Compound  Symmetry  Method  Remark  Result
KLiSe  P4/nmm  DFT (r2SCAN)  -  volume of the conventional unit cell (6 atoms) 146.2 Å³; volume per atom 24.37 Å³
TiTaWAl  P4mm  PET-OMAD-S (machine-learned potential)  -  conventional cell volume 64.65 Å³; number of atoms in the cell 4; volume per atom 16.16 Å³
SrPbBr$_{4}$  P4/mmm  DFT (r2SCAN)  -  unit cell volume (6 atoms) 201.3 Å³
NiAuAg$_{4}$  P4/mmm  DFT (r2SCAN)  -  unit cell volume 114.2 Å³; number of formula units Z 1
VO$_{2}$(R)  -  vdW-DF  -  unit cell volume (6 atoms) 61.48 Å³
TaFe$_{3}$  Fm$\bar{3}$m  EAM (force field)  -  conventional cell volume (16 atoms) 193.3 Å³
AgHgSCl  P2$_{1}$/m  DFT (r2SCAN)  -  unit cell volume (8 atoms) 212.5 Å³
AuAlTe$_{2}$  I$\bar{4}$2d  hybrid DFT (HSE06)  -  unit-cell volume (Z = 4) 479.6 Å³
β-Co  -  DFT (LDA)  -  volume of the conventional unit cell (4 atoms) 40.40 Å³; volume per atom 10.10 Å³
InGaPSb  P222$_{1}$  vdW-DF3-opt2  -  cell volume (8 atoms) 219.3 Å³
In$_{2}$PAs  R3m  PBE+D3(BJ)  -  volume of the unit cell (hexagonal axes) 327.4 Å³; number of formula units Z 3; volume per atom 27.28 Å³
ordered PdSi$_{0.75}$Ge$_{0.25}$  Pm  r2SCAN+SOC  -  unit cell volume (8 atoms) 120.8 Å³
KFe3O5  R3  r2SCAN+U  -  volume of the conventional unit cell (hexagonal axes) 1686 Å³; number of atoms in the cell 108; volume per atom 15.61 Å³
AgCuZnSiS4  I-4  PET-OMAD-S (machine-learned potential)  -  conventional cell volume (Z = 2) 301.2 Å³
Ti$_{2}$ZnN MAX phase  -  DFT (r2SCAN)  -  volume of the unit cell 104.1 Å³; number of formula units Z 2
CsRbAu$_{2}$Br$_{2}$F$_{4}$  Cm  WC  doubtful: it relaxed to a cell whose proportions differ from the given one's by over 8%  conventional cell volume 493.1 Å³; number of formula units Z 2; volume per atom 24.65 Å³